Computed values

crystal, symmetry, system, method, remark, result
Cl₆CrCsFe, C2, -, r²SCAN+U+rVV10, -, spacing between the uppermost valence band and the next one of like spin 0.66 eV
GeSiC2, P-6m2, -, r²SCAN+D3(BJ), -, softest optical mode frequency at q = 0 (negative if unstable) 38.93 cm^-1; mean phonon thermal conductivity κ_ph at a temperature of 300 K 57.23 W/(m·K); phonon thermal conductivity perpendicular to the c-axis at 300 K 84.78 W/(m·K); lattice thermal conductivity (κ_xx + κ_yy + κ_zz)/3 at 300 K with one isotope per element 60.20 W/(m·K)
La₄LuO₉Sc, Cm, "S dopant on an O site (SO) (site 7 of 9), sublattice concentration 1/18", RS-DDH, -, theoretical largest spacing between adjacent energy levels near the Fermi level 5.241 eV; theoretical energy gap between occupied and unoccupied states 5.241 eV
PtSr₃Zn, P2₁/m, -, r²SCAN, -, ρλ figure of merit along the worst transport axis 25.7 ×10⁻¹⁶ Ω m²
Br₆CrIn, C2, -, HSE06, -, theoretical band-gap energy 3.18 eV
Li₄NbO₁₂Te₂Zr, P1, -, r²SCAN, -, Zr 4d electron count per atom (filled states) 1.7; DOS-weighted average of E − E_F over occupied Zr 4d states -5.80 eV; Nb 4d electron count per atom (filled states) 2.5; DOS-weighted average of E − E_F over occupied Nb 4d states -6.06 eV; Te 5s electron count per atom (filled states) 0.9; DOS-weighted average of E − E_F over occupied Te 5s states -11.21 eV
Cd3ZnSe4, P-43m, -, r²SCAN and r²SCAN+rVV10, -, highest linear electro-optical (Pockels) coefficient 4.08 pm/V; maximum electro-optic figure of merit n³r 68.1 pm/V; max. EO figure of merit n³r/ε_r (ε_r parallel to the field) 6.92 pm/V; n 2.555
wurtzite AlN, P6₃mc, Ge dopant on an Al site adjacent to a vacant N site (GeAl–VN), PBE0, Ge_Al–v_N(+4) may not be converged; at or just beyond a band edge in HSE06, E(4+/3+) - E_VBM 0.30 eV; E_CBM - E(4+/3+) 6.02 eV
LiMgCoF6, P42nm, -, r²SCAN+U, -, maximum sphere-projected spin moment 3.16 μ_B; min E(other magnetic orders) − min E(altermagnetic orders) -1.5 meV per magnetic atom
VNi14Si, P4/mmm, -, r²SCAN, -, saturation magnetic polarisation J_s 0.42 T
CaFePoO6, P-31c, -, r²SCAN+U, -, magnitude of m_s(Fe) with SOC 3.35 μ_B; total spin magnetic moment with spin-orbit coupling 4.00 μB per formula unit
AgBi₂Cl₈, P1̄, -, HSE06, -, magnitude of the largest Ag magnetic moment within atomic spheres 0.40 μ_B; magnitude of the largest Cl magnetic moment within atomic spheres 0.13 μ_B